| formula | symmetry | theory | E$_{form}$ [eV per atom] |
|---|---|---|---|
| KPuO(AsO$_4$) | C2/c | r2SCAN | -2.38 |
| Ba$_3$RhSn$_3$ | C2/m | r2SCAN | -0.71 |